Simulation summary

Within r²SCAN, YRh<sub>4</sub>Sn<sub>3</sub> in R-3m is found to have a distance between the nearest rhodium and tin atoms of 2.54 Å and a distance between the nearest yttrium and rhodium atoms of 3.00 Å. Within r²SCAN+rVV10, Rb2SeBr4 in I4/mmm is found to have a distance between the nearest selenium and bromine atoms of 2.62 Å and a distance between the nearest rubidium and bromine atoms of 3.49 Å. Within r²SCAN+rVV10, C<sub>10</sub>H<sub>6</sub>F<sub>4</sub>I<sub>2</sub>N<sub>2</sub>S in P-1 is found to have a distance between the nearest hydrogen and nitrogen atoms of 1.03 Å, a distance between the nearest carbon and hydrogen atoms of 1.08 Å, a distance between the nearest carbon and fluorine atoms of 1.33 Å, a closest C–C contact distance of 1.35 Å, a distance between the nearest carbon and nitrogen atoms of 1.35 Å and a distance between the nearest carbon and sulfur atoms of 1.70 Å. La<sub>3</sub>SiN in P4/mbm was studied in r²SCAN+rVV10, where its distance between the nearest lanthanum and nitrogen atoms equals 2.52 Å and its distance between the nearest lanthanum and silicon atoms equals 3.19 Å. Within r²SCAN, Ca<sub>8</sub>Ag<sub>2</sub>Ga in C2/m is found to have a distance between the nearest calcium and silver atoms of 3.03 Å and a distance between the nearest calcium and gallium atoms of 3.18 Å. Within r²SCAN+rVV10, Ta<sub>2</sub>Se in P4/nmm is found to have a distance between the nearest tantalum and selenium atoms of 2.67 Å and a closest Ta–Ta contact distance of 2.83 Å. SrNi<sub>2</sub>TeO<sub>6</sub> in R3 was studied in r²SCAN+U, where its distance between the nearest tellurium and oxygen atoms equals 1.93 Å, its distance between the nearest nickel and oxygen atoms equals 2.03 Å and its distance between the nearest strontium and oxygen atoms equals 2.38 Å. Within r²SCAN, Ni<sub>2</sub>CuAl in Cmmm is found to have a distance between the nearest nickel and aluminum atoms of 2.47 Å and a distance between the nearest nickel and copper atoms of 2.47 Å.